When KBaO(OH) (No. 63) is calculated with r2SCAN+rVV10, the cell volume is 335.6 Å³, the number of atoms in the cell is 20 and the volume per atom is 16.78 Å³. When YZr2B5H (No. 166) is calculated with DFT (r2SCAN), the cell volume (hexagonal axes, 54 atoms) is 575.1 Å³ and the volume per atom is 10.65 Å³. We ran r2SCAN+U on NaYFe2O6 (No. 11) and found that its cell volume V (20 atoms) is 211.4 Å³. When GeSi3 (Pmmn) is calculated with PET-OMAD-S (machine-learned potential), the unit-cell volume (8 atoms) is 164.8 Å³.